Simulation summary

Crystal & Space group & Functional & Result \\
\hline
Cs3GeF7 & No. 127 & r2SCAN & conventional cell volume 436.5 Å³; number of formula units Z 2 \\
SrHg3Ga & No. 107 & r2SCAN & conventional cell volume (Z = 2) 254.1 Å³ \\
ordered SnYCuAs1.5P0.5 & No. 8 & r²SCAN+D3(BJ) & conventional cell volume 445.6 Å³; number of atoms in the cell 20 \\
Mn2FeCoNi12 & No. 139 & PBEsol & conventional cell volume (Z = 2) 342.0 Å³ \\
Ba3Bi2(PO4)4 & C2/c & HSE06 & conventional cell volume (Z = 4) 1501 Å³; volume per atom 15.01 Å³ \\
V2O5 & No. 43 & r²SCAN+rVV10 & conventional cell volume (56 atoms) 895.4 Å³ \\
Y2Pt2In & No. 127 & r2SCAN & conventional cell volume 219.8 Å³; number of atoms in the cell 10; volume per atom 21.98 Å³ \\
MgAg2SnTe2Se2 & Fmm2 & PBEsol & conventional cell volume 946.1 Å³; number of formula units Z 4 \\
Ruddlesden-Popper Ba2SnO4 & I4/mmm & PBEsol & conventional cell volume (14 atoms) 226.8 Å³ \\
W2Al2S3O5 & No. 1 & PET-OMAD-S (machine-learned potential) & conventional cell volume (12 atoms) 156.4 Å³ \\
Cd2As2O7 & Fd-3m & r2SCAN & conventional cell volume (88 atoms) 935.4 Å³; volume per atom 10.63 Å³ \\
C16H8N2 & No. 2 & PET-OMat-S+D3(BJ) (machine-learned potential) & conventional cell volume 260.8 Å³; number of atoms in the cell 26 \\